Calculated properties

Q: What does r2SCAN+U give for triclinic V4O7F5 (P1)?
A: The highest spin moment in any atom-centred sphere is 0.65 Bohr magnetons.

Q: What does DFT (r2SCAN) give for orthorhombic ZrMn2GeC (Cmcm)?
A: The highest spin moment in any atom-centred sphere is 2.38 Bohr magnetons and the energy of the lowest competing magnetic order relative to the lowest altermagnetic order is -170 meV per magnetic atom.